Computed values

vdW-DF3-opt2 predicts that YPd₄Cu₂Ga in R3̄m has a density of states within about 0.2 eV of the Fermi energy of 0.443 states/eV per atom. HSE06 hybrid DFT gives Ba₂CuSe₃ in Immm a density of states within about 0.2 eV of the Fermi energy of 0.101 states/eV per atom, an arithmetic mean of the Voigt and Reuss shear moduli of 21.85 GPa, a polycrystalline Young's modulus (Hill) of 55.66 GPa, a Poisson's ratio (Hill) of 0.274, a vL (polycrystal) of 3.653 km/s and a transverse elastic wave velocity in the polycrystal of 2.039 km/s. rVV10 predicts that SnCdSeTe in Pmc2₁ has a density of states within about 0.2 eV of the Fermi energy of 0.159 states/eV per atom. r2SCAN meta-GGA gives WC-type NbN (-3% strain applied along the [112̄0] axis) a density of states within about 0.2 eV of the Fermi energy of 0.077 states/eV per atom, a strain energy per atom of 17.20 meV/atom and a longitudinal stress in uniaxial tension (+) or compression (−) of -17.57 GPa. HSEsol gives Ag3CuAu2Sn2 in Amm2 a density of states within about 0.2 eV of the Fermi energy of 0.225 states/eV per atom. GGA-PBEsol predicts that FeRu₇ in Fm3̄m (using the TiRu₇ cell parameters) has a density of states within about 0.2 eV of the Fermi energy of 1.145 states/eV per atom, a near-EF spin polarization of -12.78 % and a largest atomic spin magnetic moment of 1.851 Bohr magnetons. GGA-PBEsol gives SnSb₃ in R3̄m (+2% [112̄0] uniaxial strain, lateral dimensions fixed) a density of states within about 0.2 eV of the Fermi energy of 0.386 states/eV per atom, a strain energy per atom of 2.993 meV/atom and a longitudinal stress in uniaxial tension (+) or compression (−) of 1.629 GPa. BLYP predicts that RhAg₄ in I4/m (+1.2% strain applied along the [001] axis) has a density of states within about 0.2 eV of the Fermi energy of 0.512 states/eV per atom, a strain energy per atom of 0.373 meV/atom and a longitudinal stress in uniaxial tension (+) or compression (−) of 0.551 GPa. r²SCAN+rVV10 predicts that WMoRu5Ag in Amm2 (+2.4% biaxial strain in the (001) plane) (remark: doubtful: the average over energy may be far from the value at the Fermi level itself, and can even change the other way) has a density of states within about 0.2 eV of the Fermi energy of 0.759 states/eV per atom. HSE06 hybrid DFT gives CaTiCu2 in P4/mmm a density of states within about 0.2 eV of the Fermi energy of 0.482 states/eV per atom, a near-EF spin polarization of -10.68 % and a largest atomic spin magnetic moment of 0.572 Bohr magnetons. r²SCAN+rVV10 predicts that ScZrRuPt in F4̄3m has a density of states within about 0.2 eV of the Fermi energy of 0.699 states/eV per atom and a Fermi velocity averaged over the Fermi surface of 4.643 10⁵ m/s. r²SCAN+D3(BJ) gives 1T-TiTe2 in P-3m1 (-1% uniaxial strain along [11-20]) a density of states within about 0.2 eV of the Fermi energy of 0.423 states/eV per atom, a Fermi velocity averaged over the Fermi surface of 4.097 10⁵ m/s, a strain energy per atom of 0.577 meV/atom and a longitudinal stress in uniaxial tension (+) or compression (−) of -0.718 GPa. DFT-LDA predicts that NbIr₅Al₄ in P4/mmm has a density of states within about 0.2 eV of the Fermi energy of 0.204 states/eV per atom. r2SCAN meta-GGA gives a (100) slab of Fe₃Ni₂ in Pmna (8.0 Å thick film) a density of states within about 0.2 eV of the Fermi energy of 0.859 states/eV per atom, a near-EF spin polarization of -69.17 % and a largest atomic spin magnetic moment of 2.941 Bohr magnetons. HSE06 hybrid DFT predicts that SrCaN₄ in C2 (+2% strain applied along the [010] axis) has a density of states within about 0.2 eV of the Fermi energy of 0.370 states/eV per atom, a strain energy per atom of 1.012 meV/atom and a longitudinal stress in uniaxial tension (+) or compression (−) of 1.116 GPa. HSE06 hybrid DFT gives L12 NbAl₃ a density of states within about 0.2 eV of the Fermi energy of 0.466 states/eV per atom and a Fermi velocity averaged over the Fermi surface of 5.592 10⁵ m/s.